compound & symmetry & theory & remark & result \\
\hline
trigonal In$_4$P$_2$AsSb & P3m1 & r2SCAN & - & unit cell volume 229.5 Å³; number of atoms in the cell 8 \\
orthorhombic YMnSn$_2$ & Pbam & r2SCAN & - & unit cell volume (Z = 12) 1112 Å³ \\
trigonal W$_2$MoS$_6$ & P3m1 & LDA & - & unit cell volume 152.9 Å³; number of formula units Z 1 \\
CsCl-type PdLi & Pm$\bar{3}$m & PET-MAD-S 1.6 (machine-learned potential) & - & unit cell volume 26.02 Å³; number of formula units Z 1; volume per atom 13.01 Å³ \\
tetragonal CaAg$_2$S$_4$ & I4$_1$/a & r2SCAN & - & unit cell volume (28 atoms) 595.4 Å³; volume per atom 21.27 Å³ \\
rhombohedral RbYSe$_2$ & R$\bar{3}$m & r2SCAN+rVV10 & - & unit cell volume (hexagonal axes) 362.8 Å³; number of formula units Z 3 \\
tetragonal Ba$_2$SrSnN & P4/mmm & PBEsol & - & unit cell volume (Z = 1) 153.9 Å³ \\
orthorhombic SnO & Cmc2$_1$ & LDA & doubtful: it relaxed to a cell whose proportions differ from the given one's by over 8% & unit cell volume 259.4 Å³; number of atoms in the cell 16 \\
rhombohedral Cr$_2$(SO$_4$)$_3$ & R$\bar{3}$ & HSE06+D3 & D3 may have made this false & unit cell volume (hexagonal axes) 1245 Å³; number of formula units Z 6 \\
monoclinic Na$_2$YSbTe$_4$ & P2/m & MACE-MPA-0 (machine-learned potential) & - & unit cell volume (8 atoms) 258.7 Å³ \\
gamma-GaSe & R3m & r2SCAN+D3(BJ) & - & unit cell volume (hexagonal axes, Z = 6) 294.0 Å³ \\
cubic LiMg$_2$Rh & Fm$\bar{3}$m & r2SCAN & - & unit cell volume 255.0 Å³; number of formula units Z 4; volume per atom 15.94 Å³ \\
KSbCrO3 & Imm2 & MACE-MPA-0 (machine-learned potential) & doubtful: it relaxed to a cell whose proportions differ from the given one's by over 8% & unit cell volume (12 atoms) 184.6 Å³ \\
W2MoSi6 & C222 & PET-OMat-S (machine-learned potential) & - & unit cell volume (Z = 2) 244.5 Å³; volume per atom 13.58 Å³ \\
rhombohedral SrHg$_3$Ti$_4$O$_{12}$ & R$\bar{3}$ & r2SCAN & - & unit cell volume (hexagonal axes) 1393 Å³; number of formula units Z 6 \\
orthorhombic TiRuAl & Amm2 & PBEsol & - & unit cell volume (24 atoms) 363.7 Å³ \\
Ti2VTe4 & P-1 & r2SCAN & doubtful: the cells may be in different spin or electronic states, so their differences needn't come from the stated change & unit cell volume (7 atoms) 175.5 Å³ \\
PrAl2Si2 & P-3m1 & r2SCAN & - & unit cell volume 106.4 Å³; number of atoms in the cell 5; volume per atom 21.29 Å³ \\
K2PdSe10 & Pbam & r2SCANh & - & unit cell volume (Z = 4) 1583 Å³ \\
TiNbCN & P4/mmm & PBE & - & unit cell volume 41.89 Å³; number of atoms in the cell 4; volume per atom 10.47 Å³ \\
fct FePt & - & EAM (force field) & - & unit cell volume (2 atoms) 25.69 Å³; volume per atom 12.84 Å³ \\
hexagonal MoReSe$_4$ & P$\bar{6}$m2 & PBE+D3(BJ) & - & unit cell volume (6 atoms) 116.0 Å³ \\
witherite (BaCO3) & Pnma & BLYP & - & unit cell volume (20 atoms) 328.2 Å³ \\
Hf2VSe3Te3 & Cm & r2SCAN+D3(BJ) & - & unit cell volume (Z = 2) 478.9 Å³; volume per atom 26.60 Å³ \\
LuIn & P4/mmm & optPBE-vdW & - & unit cell volume (Z = 1) 50.44 Å³ \\
tetragonal NaFeAs & P4/nmm & r2SCAN+rVV10 & - & unit cell volume 111.4 Å³; number of formula units Z 2 \\
orthorhombic CrCo & Pnma & PBEsol & - & unit cell volume 84.31 Å³; number of atoms in the cell 8; volume per atom 10.54 Å³ \\
rhombohedral SrIn$_3$ & R$\bar{3}$m & r2SCAN & - & unit cell volume (hexagonal axes) 368.0 Å³; number of atoms in the cell 12; volume per atom 30.67 Å³ \\
monoclinic ZrMoO$_5$ & Pm & PBEsol & - & unit cell volume (7 atoms) 94.75 Å³ \\
trigonal MgIn$_4$P$_4$Te & P3m1 & r2SCAN+rVV10 & - & unit cell volume (10 atoms) 257.4 Å³; volume per atom 25.74 Å³ \\
monoclinic CdGe$_2$Sn$_3$Se$_6$ & C2/m & PET-OMAD-S (machine-learned potential) & - & unit cell volume (Z = 2) 576.7 Å³; volume per atom 24.03 Å³ \\
cubic InS & F$\bar{4}$3m & PBE & - & unit cell volume 251.8 Å³; number of atoms in the cell 8 \\